{"compound": "Ce2Fe15Ga2", "space_group": "R-3m", "method": "PBE", "net moment [μB/atom]": 1.5}
{"compound": "Cu2Mn2OTe2", "space_group": "I4/mmm", "method": "the learned potential PET-OMATPES, at its own relaxed structure and not DFT's", "volume, as a learned potential alone relaxes it [Å³ per atom]": 18.52, "formation energy, as a learned potential alone relaxes it [eV per atom]": -0.622, "energy above rivals, as a learned potential alone relaxes it [meV per atom]": 165}
{"compound": "ordered Ga0.25Al0.75As", "space_group": "I-42m", "method": "PBEsol", "lowest optical phonon at the zone centre (negative if imaginary) [cm⁻¹]": 86.40, "mean lattice thermal conductivity at 300 K [W/(m K)]": 38.81, "lattice thermal conductivity across the c axis at 300 K [W/(m K)]": 39.34, "lattice thermal conductivity along the c axis at 300 K [W/(m K)]": 37.74, "mean lattice thermal conductivity at 300 K with a single isotope of each element [W/(m K)]": 39.16}
{"compound": "ordered InSb0.5P0.5", "space_group": "P-4m2", "method": "PBE", "computed band gap [eV]": 0.0}